Simulation summary

Al2 O7 Rh2 Zn1 (space group #186)
functional: r2SCAN
magnetic moment per formula unit: 0.00 μB

NaInTe2 (space group I4/mcm)
functional: PBE
magnetic moment per formula unit: 0.00 μB

Ni4 Ru1 (space group #166)
functional: HISS
remark: doubtful: the cell isn't fully relaxed; another spin order may be lower
total spin moment: 5.00 μB per formula unit

Zr7Ni8Sb8 (space group F-43m)
functional: r2SCAN
total magnetic moment per formula unit: 0.00 μ_B

NaHg4SbTe3 (space group I-4c2)
functional: r2SCAN+rVV10
total magnetic moment per formula unit: 0.00 μ_B

Rb3V2Cl9 (space group P63/mmc)
functional: r2SCAN+U+rVV10
magnetic moment: 4.00 μB/formula unit

Sn2MoSiO6 (space group R3)
functional: rVV10
remark: another spin order may be lower
magnetic moment: 2.0 μB/formula unit

YAsO4 (space group P4/nbm)
functional: r2SCAN
magnetic moment: 0.00 μB per formula unit